Formula & Space group & Functional & ω$_{min}$ at cell-doubling q-points (r2SCAN, negative if imaginary) [cm-1] & Highest zone-centre mode frequency from r²SCAN, neglecting LO–TO splitting [cm-1] & Lowest zone-center optical phonon frequency from r2SCAN (imaginary modes shown as negative) [cm-1] & First moment of the normalized r2SCAN phonon density of states [cm-1] & ZPVE (r²SCAN) [meV atom⁻¹] & Upper-to-lower edge frequency ratio of the lowest phonon band gap (r2SCAN, 1 if no gap) \\
\hline
Tm$_2$Te$_3$ & Fddd & r2SCAN+rVV10, harmonic & 21 & 161 & 34 & 101 & 18.8 & 1 \\